Calculated properties

At the WC level, Cr5Ti [C2/m] shows an electronic density of states near the Fermi level (within about 0.2 eV) of 0.646 states/eV per atom.
At the MVS level, ReV [P21/m] (shear strain of +4.5% between the [010] and [100] directions) shows an electronic density of states near the Fermi level (within about 0.2 eV) of 0.530 states/eV per atom and an average Fermi velocity of 5.298 10⁵ m/s.
At the WC level, W2IrPt [Cmmm] shows an electronic density of states near the Fermi level (within about 0.2 eV) of 0.593 states/eV per atom and an average Fermi velocity of 4.798 10⁵ m/s.
According to LDA (VWN), AlVNb6 [Cmmm] has an electronic density of states near the Fermi level (within about 0.2 eV) of 1.153 states/eV per atom.
At the DFT (LDA) level, Ba4GeP [P4/mmm] shows an electronic density of states near the Fermi level (within about 0.2 eV) of 0.800 states/eV per atom.
According to DFT-PBEsol, GaNbZrC [P-6m2] has an electronic density of states near the Fermi level (within about 0.2 eV) of 0.340 states/eV per atom, a modulus of rigidity (Hill average) of 98.37 GPa, a polycrystalline Young's modulus (Hill) of 246.5 GPa, a C11 of 289.6 GPa, a C12 of 105.2 GPa and a C13 of 111.7 GPa.
According to LAK, Co4Fe3Ge [P4/mmm] has an electronic density of states near the Fermi level (within about 0.2 eV) of 0.176 states/eV per atom, a spin polarization ratio near the Fermi energy of 71.14 % and a maximum local spin moment of 3.183 Bohr magnetons.
According to rev-vdW-DF2, the Cu2RhMg3(110) surface [P4/mmm] (slab thickness = 4.4 Å) has an electronic density of states near the Fermi level (within about 0.2 eV) of 0.589 states/eV per atom.
At the DFT-PBEsol level, PtLaP [P63/mmc] (in the LaPtAs lattice) shows an electronic density of states near the Fermi level (within about 0.2 eV) of 0.307 states/eV per atom, an intraband plasma frequency ω_p (isotropic average) of 1.868 eV, an ω_p (basal plane) of 2.144 eV, an unscreened plasma frequency along c of 1.129 eV, an orientation-averaged ρλ product of 57.57 10⁻¹⁶ Ω m² and an in-plane ρλ product of 45.59 10⁻¹⁶ Ω m².
According to BEEF-vdW, Ta2Se [P4/nmm] has an electronic density of states near the Fermi level (within about 0.2 eV) of 0.717 states/eV per atom.
At the DFT (LDA) level, RhMoNb6 [Pmmm] (remark: doubtful: the k-mesh, or the interpolation on it, may be too coarse) shows an electronic density of states near the Fermi level (within about 0.2 eV) of 0.641 states/eV per atom.
According to DFT-PBEsol, AgMg3Nb6 [Amm2] (in the Nb6AgHg3 lattice) has an electronic density of states near the Fermi level (within about 0.2 eV) of 0.718 states/eV per atom, a modulus of rigidity (Hill average) of 46.15 GPa, a polycrystalline Young's modulus (Hill) of 120.6 GPa, a Voigt-Reuss-Hill Poisson ratio ν_VRH of 0.306, a polycrystalline longitudinal sound velocity of 4.961 km s⁻¹ and a polycrystalline transverse sound velocity of 2.621 km s⁻¹.
According to DFT-PBEsol, Al4CuCo2 [I4/mmm] has an electronic density of states near the Fermi level (within about 0.2 eV) of 0.800 states/eV per atom, a modulus of rigidity (Hill average) of 60.49 GPa, a polycrystalline Young's modulus (Hill) of 154.3 GPa, a C11 of 199.1 GPa, a C13 of 85.57 GPa and a C33 of 157.9 GPa.
At the MS-B86bl level, ordered PbSi0.25Ge0.75 [P3m1] shows an electronic density of states near the Fermi level (within about 0.2 eV) of 0.166 states/eV per atom.
According to DFT-HSE06, the SnZnCa(001) surface [Pnma] (slab thickness = 11.9 Å) has an electronic density of states near the Fermi level (within about 0.2 eV) of 0.187 states/eV per atom.
According to WC, Au2CuTa4 [Cmmm] (in the Ta4CuNi2 lattice) has an electronic density of states near the Fermi level (within about 0.2 eV) of 0.641 states/eV per atom.
At the WC level, Al5Ir4Ge [Cmmm] shows an electronic density of states near the Fermi level (within about 0.2 eV) of 0.533 states/eV per atom.
At the WC level, NiRhCa2Ge2 [P-4m2] shows an electronic density of states near the Fermi level (within about 0.2 eV) of 0.903 states/eV per atom.
At the DFT-r2SCAN level, tetragonal Mo2B [I4/mcm] (+1% biaxial strain in the (001) plane) shows an electronic density of states near the Fermi level (within about 0.2 eV) of 0.678 states/eV per atom, a strain energy of 3.936 meV/atom and a direction-averaged in-plane stress σ_ip (positive for tension) of 4.963 GPa.
At the DFT-r2SCAN level, Sn7In2 [P-31m] shows an electronic density of states near the Fermi level (within about 0.2 eV) of 0.421 states/eV per atom.
At the DFT-r2SCAN level, Ga2NiFe5 [I4/mmm] (biaxial ε_∥ = -2%, (100) plane) shows an electronic density of states near the Fermi level (within about 0.2 eV) of 0.524 states/eV per atom, a spin polarization ratio near the Fermi energy of -60.23 %, a maximum local spin moment of 2.657 Bohr magnetons, a strain energy of 11.47 meV/atom and a direction-averaged in-plane stress σ_ip (positive for tension) of -8.090 GPa.
At the DFT (LDA) level, TiHfGe [I4/mmm] shows an electronic density of states near the Fermi level (within about 0.2 eV) of 0.909 states/eV per atom.
According to r²SCAN+rVV10, AlNbN [P4/nmm] has an electronic density of states near the Fermi level (within about 0.2 eV) of 0.368 states/eV per atom.
According to DFT-PBEsol, HgNiRhCd [F-43m] has an electronic density of states near the Fermi level (within about 0.2 eV) of 0.300 states/eV per atom, an average Fermi velocity of 6.033 10⁵ m/s, a modulus of rigidity (Hill average) of 47.26 GPa, a polycrystalline Young's modulus (Hill) of 128.9 GPa, a C11 of 182.6 GPa and a C12 of 144.4 GPa.